Simulation summary

1. Zr4YN4 [No. 87]: r²SCAN unit cell volume (Z = 2) 252.2 Å³, volume per atom 14.01 Å³
2. ordered Hg0.25Zn0.75S [No. 121]: r2SCAN+rVV10 unit cell volume 331.7 Å³, number of atoms in the cell 16, volume per atom 20.73 Å³
3. Al6In17YO36 [No. 1]: r²SCAN unit cell volume 713.4 Å³, number of formula units Z 1, volume per atom 11.89 Å³
4. MoZrN2 [No. 166]: PBEsol unit cell volume (hexagonal axes, Z = 3) 129.3 Å³
5. ZnLiSH [No. 166]: HSE06 unit cell volume (hexagonal axes, 24 atoms) 352.2 Å³
6. FeLi5N3 [No. 9]: r²SCAN unit cell volume (Z = 4) 322.6 Å³, volume per atom 8.960 Å³
7. AlGa2As3 [No. 156]: MACE-MPA-0 (machine-learned potential) unit cell volume 141.3 Å³, number of formula units Z 1
8. BiPbPdAc [No. 129]: r²SCAN unit cell volume 234.6 Å³, number of formula units Z 2
9. Au2SiPSb [Amm2]: PET-OMAD-S (machine-learned potential) unit cell volume (Z = 4) 422.8 Å³
10. Ti2Cu3 [P4/nmm]: r²SCAN unit cell volume (Z = 2) 135.4 Å³
11. Al6CoNb14C7 [No. 176]: r²SCAN unit cell volume 813.1 Å³, number of formula units Z 2
12. SnHfGe2O8 [No. 8]: HSE06 unit cell volume 288.4 Å³, number of formula units Z 2, volume per atom 12.02 Å³
13. ZrH2S2 [C2/m]: rev-vdW-DF2 unit cell volume (Z = 2) 198.8 Å³
14. HgGeSb2 [No. 122]: SevenNet-l3i5 (machine-learned potential) unit cell volume (Z = 4) 525.5 Å³
15. AlHf2N [No. 12]: PET-OMat-S (machine-learned potential) unit cell volume (Z = 2) 126.9 Å³
16. Ti4ScN6 [No. 63]: r²SCAN unit cell volume 443.5 Å³, number of atoms in the cell 44
17. ZrHfSr2Sb4 [No. 10]: PET-MAD-S 1.6 (machine-learned potential) unit cell volume 240.7 Å³, number of atoms in the cell 8, volume per atom 30.08 Å³
18. β-CuCl: CHGNet 0.3.0 (machine-learned potential) unit cell volume (4 atoms) 78.80 Å³
19. Ga3Y [No. 221]: LDA+U unit cell volume 72.06 Å³, number of atoms in the cell 4
20. HfTi2CN2 [No. 44]: PBEsol unit cell volume (Z = 2) 123.5 Å³, volume per atom 10.29 Å³
21. CuSb [No. 194]: r²SCAN unit cell volume 77.08 Å³, number of atoms in the cell 4, volume per atom 19.27 Å³
22. LiBeTiF7 [R3]: r2SCAN+U unit cell volume (hexagonal axes, 30 atoms) 455.4 Å³, volume per atom 15.18 Å³
23. MgLiNaGeO4 [No. 7]: r²SCAN unit cell volume (16 atoms) 192.3 Å³, volume per atom 12.02 Å³
24. Sc2NCl2 [No. 164]: vdW-DF3-opt2 unit cell volume 84.40 Å³, number of formula units Z 1, volume per atom 16.88 Å³